α-quartz SiO2 (P3221), Cd on Si's site by HSE06 → zero phonon line (electron capture at charge -1) 4.54 eV, relaxation energy (electron capture at charge -1) 0.88 eV, mean phonon energy (electron capture at charge -1) 100 meV, classical barrier to nonradiative capture (electron capture at charge -1) 3.80 eV, emission peak if radiative (electron capture at charge -1) 3.66 eV, emission width at 300 K (electron capture at charge -1) 0.71 eV
Sr2Bi2O2S3 (C2/m), at 300 K by r2SCAN → cubic forces at classical thermal displacements percent of harmonic 19, four phonon percent of heat carrying phonons scattering 13, tunnelling percent of conductivity 15
CaIr2SiGe (I4mm) by r2SCAN → density of states within about 0.2 eV of the Fermi level 0.253 states/eV per atom, Drude plasma energy (mean over directions) 4.394 eV, Drude plasma energy (in the basal plane) 4.018 eV, Drude plasma energy (along c) 5.065 eV, resistivity times mean free path, ρλ (mean over directions) 18.54 10⁻¹⁶ Ω m², resistivity times mean free path, ρλ (in the basal plane) 21.34 10⁻¹⁶ Ω m²
Co2P (P-6) by r2SCAN → shear modulus 103 GPa, Young's modulus 269 GPa
TiMnCo2Pt2Al2 (P-4m2) by r2SCAN → states at the Fermi level per eV per atom of its element (Ti 3d) 0.61, states at the Fermi level per eV per atom of its element (Mn 3d) 0.16, states at the Fermi level per eV per atom of its element (Co 3d) 0.14, states at the Fermi level per eV per atom of its element (Pt 5d) 0.13, states at the Fermi level per eV per atom of its element (Al 3p) 0.22
monoclinic HfO2, Sc_Hf by HSE06 (remark: the host may rearrange around Sc_Hf(+1)) → transition level above valence band (+1/0) 0.27 eV, transition level below conduction band (+1/0) 5.42 eV
Bi4PdO7 (C2/m) by HSE06 → calculated least direct gap 1.84 eV, calculated band gap with spin-orbit coupling 1.31 eV, calculated least direct gap with spin-orbit coupling 1.79 eV
Te2SO7 (Pmn21), V_O^0, under O-rich growth conditions, 2a site at x = 0, y = 0.68, z = 0.54 by r²SCAN+rVV10 → formation energy 2.7 eV